Calculated properties

| Compound | Symmetry | Method | Remark | Result | measured |
|---|---|---|---|---|---|
| PrNdS₂F₂ | P4mm, tetragonal | r2SCAN | 4f levels left out | energy above hull 1 meV/atom; density 5.88 g/cm³ | - |
| Fr2MnCl5 | I4mm | r²SCAN+U+rVV10 | - | energy above hull 23 meV/atom; density 4.12 g/cm³; formation energy with spin-orbit coupling -1.803 eV/atom | - |
| Ca₆NiSb₂ | P-62m, hexagonal | r²SCAN+rVV10 | - | energy above hull 72 meV/atom; cohesive energy 3.30 eV/atom; density 3.41 g/cm³; formation energy with spin-orbit coupling -0.660 eV/atom | - |
| FrLaHgSe₃ | Cmcm, orthorhombic | r²SCAN+rVV10 | - | energy above hull 0.0 meV/atom; density 6.54 g/cm³; formation energy with spin-orbit coupling -1.504 eV/atom | - |
| K3Sc3ZrS8 | R-3m | r2SCAN | - | energy above hull 1 meV/atom; cohesive energy 4.94 eV/atom; density 2.73 g/cm³ | - |
| K₄AgCu₃F₁₂ | I4/mmm, tetragonal | r²SCAN+U | - | energy above hull 13 meV/atom; density 4.06 g/cm³ | - |
| MgHgZn₂Se₄ | I-42m, tetragonal | r²SCAN+rVV10 | - | energy above hull 29 meV/atom; cohesive energy 2.91 eV/atom; density 5.62 g/cm³; formation energy with spin-orbit coupling -0.819 eV/atom | - |
| CsNpCl₆ | R-3m, rhombohedral | r²SCAN+rVV10 | - | energy above hull 36 meV/atom; cohesive energy 3.72 eV/atom; density 3.60 g/cm³; formation energy with spin-orbit coupling -2.040 eV/atom | - |
| Tl2SrBe2F8 | C2 | r²SCAN+rVV10 | - | energy above hull 0.0 meV/atom; cohesive energy 4.91 eV/atom; density 5.98 g/cm³; formation energy with spin-orbit coupling -3.228 eV/atom | - |
| K2NaIn3Cl6 | C2/m | r²SCAN+rVV10 | - | energy above hull 79 meV/atom; cohesive energy 3.14 eV/atom; density 3.16 g/cm³ | - |
| alpha-FeSO4 | Cmcm | r²SCAN+U | - | energy above hull 45 meV/atom; density 3.53 g/cm³ | density = 3.65 g/cm³ (α, CrVO4 type, powder, X-ray density) |
| PuS₂O₉ | P-1, triclinic | r²SCAN+U | - | energy above hull 0.0 meV/atom; density 4.44 g/cm³ | - |
| C₆H₁₈Cl₄N₂Pt | P2₁/c, monoclinic | r²SCAN+rVV10 | - | energy above hull 79 meV/atom; cohesive energy 3.89 eV/atom; density 2.43 g/cm³; formation energy with spin-orbit coupling -0.370 eV/atom | - |
| LuY₇O₁₂ | I2₁2₁2₁, orthorhombic | r2SCAN | - | energy above hull 1 meV/atom; cohesive energy 7.23 eV/atom; density 5.55 g/cm³ | - |
| Tb2Te4O11 | C2/c | r2SCAN | 4f levels left out | energy above hull 0.0 meV/atom; density 6.71 g/cm³; formation energy with spin-orbit coupling -1.991 eV/atom | - |
| RuOsP4 | P2/m | r2SCAN | - | energy above hull 0.0 meV/atom; cohesive energy 5.31 eV/atom; density 7.82 g/cm³; formation energy with spin-orbit coupling -0.640 eV/atom | - |
| GaH₂Br₅ | P1, triclinic | r²SCAN+rVV10 | - | energy above hull 13 meV/atom; cohesive energy 2.46 eV/atom; density 3.68 g/cm³ | - |
| C30H28B2N2O4 | P-1 | r²SCAN+rVV10 | - | energy above hull 200 meV/atom; cohesive energy 5.20 eV/atom; density 1.43 g/cm³ | - |
| C₂₁H₂₃NO₅S | P1, triclinic | r²SCAN+rVV10 | - | energy above hull 218 meV/atom; cohesive energy 4.86 eV/atom; density 1.37 g/cm³ | - |
| Fr₆Zn₂O₅ | Cm, monoclinic | r²SCAN+rVV10 | - | energy above hull 17 meV/atom; density 7.40 g/cm³; formation energy with spin-orbit coupling -1.359 eV/atom | - |
| K₂Na₃TlBr₆ | C2/m, monoclinic | r²SCAN+rVV10 | - | energy above hull 19 meV/atom; cohesive energy 3.07 eV/atom; density 3.80 g/cm³; formation energy with spin-orbit coupling -1.684 eV/atom | - |
| Cs₂KTaTe₄ | I-42m, tetragonal | r²SCAN+rVV10 | - | energy above hull 46 meV/atom; cohesive energy 3.57 eV/atom; density 4.74 g/cm³; formation energy with spin-orbit coupling -0.962 eV/atom | - |
| FeRhI₆ | P-31m, trigonal | r²SCAN+U+rVV10 | - | energy above hull 70 meV/atom; density 5.50 g/cm³; formation energy with spin-orbit coupling -0.260 eV/atom | - |
| Ag2CdSnSe3S | Cm | r²SCAN+rVV10 | - | energy above hull 18 meV/atom; cohesive energy 3.18 eV/atom; density 5.58 g/cm³; formation energy with spin-orbit coupling -0.390 eV/atom | - |